Within HSE06 hybrid DFT, a Pr atom occupying a Ca lattice site (Pr$_{Ca}$) in GaCa$_6$N$_5$ (P6$_3$/mcm, #193) (remark: 4f levels left out) is found to have a (+/0) CTL above the VBM of 1.60 eV and a (+/0) CTL below the CBM of 0.03 eV.

Within r2SCAN meta-GGA, holes trapped by the film itself in amorphous SiO2 (mean over sites) (remark: the same calculation in HSE06 failed its lab check; a learned potential made the glass; only 1 of 6 sites gave a value) is found to have a (+/0) CTL above the VBM of -0.34 eV.

A Zr atom occupying a Sc lattice site (Zr$_{Sc}$) in monoclinic wolframite scandium niobate was studied in r²SCAN with HSE06 band edges (remark: further charges may be stable), where its (+/0) CTL above the VBM equals 4.44 eV.

Be on B's site in Cs3B6H12Se4Br (P63mc) (site 6c at 0.44 0.56 0.67) was studied in HSE06 hybrid DFT, where its (+/−) CTL above the VBM equals 2.26 eV and its (+/−) CTL below the CBM equals 3.36 eV.

An O vacancy (V$_{O}$) in Ba$_7$ZrB$_6$O$_{18}$ (R$\bar{3}$, #148) (crystallographic site 18f, atomic coordinates (0.04, 0.87, 0.17)) was studied in r²SCAN with HSE06 band edges, where its (2+/+) CTL above the VBM equals 2.84 eV, its (2+/+) CTL below the CBM equals 2.90 eV, its (+/0) CTL above the VBM equals 3.45 eV, its (+/0) CTL below the CBM equals 2.29 eV, its (0/−) CTL above the VBM equals 5.22 eV and its (0/−) CTL below the CBM equals 0.52 eV.

A N atom occupying an O lattice site (N$_{O}$) in rhombohedral dysprosium oxyfluoride was studied in DD-RSH-CAM (remark: further charges may be stable; 4f levels left out), where its (3+/2+) CTL above the VBM equals 2.85 eV, its (3+/2+) CTL below the CBM equals 5.64 eV, its (2+/0) CTL above the VBM equals 3.50 eV, its (2+/0) CTL below the CBM equals 5.00 eV, its (0/−) CTL above the VBM equals 3.76 eV and its (0/−) CTL below the CBM equals 4.73 eV.

Within HSE06 hybrid DFT, a Nb vacancy (V$_{Nb}$) in ilmenite-type lithium niobate (R$\bar{3}$, #148) is found to have a (3+/2+) CTL above the VBM of 0.98 eV, a (3+/2+) CTL below the CBM of 4.52 eV, a (0/−) CTL above the VBM of 2.72 eV, a (0/−) CTL below the CBM of 2.78 eV, a (−/2−) CTL above the VBM of 2.87 eV and a (−/2−) CTL below the CBM of 2.63 eV.

Within HSE06 hybrid DFT, an As antisite on the Sn site (As$_{Sn}$) in chalcopyrite cadmium tin arsenide (I$\bar{4}$2d, #122) is found to have a (+/0) CTL above the VBM of 0.28 eV and a (+/0) CTL below the CBM of 0.00 eV.